Ta5Zr in P2/m | PET-OMat-S (machine-learned potential) | cell volume V (Z = 1) 113.8 Å³
W2CrPdN in P4/mmm | MACE-MPA-0 (machine-learned potential) | unit cell volume (Z = 1) 65.37 Å³